Calculated properties

| Formula | Symmetry | Case | Functional | Median heat-carrier MFP [nm] | Median speed of heat-carrying phonons [km/s] | Median lifetime of the phonons responsible for heat conduction [ps] |
|---|---|---|---|---|---|---|
| Sr2BaF6 | I4/mmm, No. 139 | for T = 300 K | r2SCAN meta-GGA | 29 | 2.5 | 11 |